1. Li2PdH4 [I4/mmm]: EV93 harmonic mean of the directional hole effective masses 1.446 m₀
2. C on the shared Ge/Si sublattice at the interface of NiSi<sub>0.5</sub>Ge<sub>0.5</sub>(010) with Si<sub>0.5</sub>Ge<sub>0.5</sub>(001), 1.62×10¹⁴ per cm²: HSE (remark: another sort of site lies lower; an idealized interface; the same calculation in r2SCAN failed its lab check) energy change on moving the impurity from the main interface site to the Si site in the bulk of Si<sub>0.5</sub>Ge<sub>0.5</sub> 0.85 eV, E<sub>rel</sub> (replacing Si, Si<sub>0.5</sub>Ge<sub>0.5</sub> atomic layer 3, ref. main interface site) 0.64 eV, energy change on moving from the main interface site to an interstitial site in the interface -0.20 eV, energy on the Si site in the first atomic layer of NiSi<sub>0.5</sub>Ge<sub>0.5</sub> relative to the main interface site 0.00 eV, energy change on moving the impurity from the main interface site to the Ge site in the bulk of NiSi<sub>0.5</sub>Ge<sub>0.5</sub> 1.98 eV
3. C15H10CdO6 [P2/c]: HSE computed smallest direct band-gap energy E<sub>g</sub>,dir 3.31 eV, computed band gap including spin-orbit coupling 3.31 eV
4. Rb2Hg7 [P-3m1]: r²SCAN total e–ph coupling constant 0.92, relative contribution of the three lowest phonon branches to λ 45 %, critical temperature for superconductivity 1.7 K, superconducting critical temperature T<sub>c</sub> (anisotropic calculation) 2.1 K, critical temperature T<sub>c</sub> estimated with McMillan's equation 1.8 K, Allen–Dynes T<sub>c</sub> 1.9 K